Calculated properties

Compound & Symmetry & Case & Theory & Remark & Result \\
\hline
orthorhombic La3PdSi3 & #44 & - & DFT (r2SCAN) & - & d ln M/d ln V 1.91; bulk modulus −V(∂P/∂V) 72.9 GPa \\
hexagonal PrErH2Cl4 & #187 & H monovacancy, Wyckoff position 1f (2/3, 1/3, 0.5), in equilibrium with the host's decomposition products & r2SCAN+rVV10 with HSE06 band edges & further charges may be stable & formation energy with the Fermi level at midgap -0.29 eV \\